DFT results

| crystal | symmetry | method | unit cell volume (9 atoms) [Å³] |
|---|---|---|---|
| MnPd6Au2 | P-1 | r2SCAN meta-GGA | 139.6 |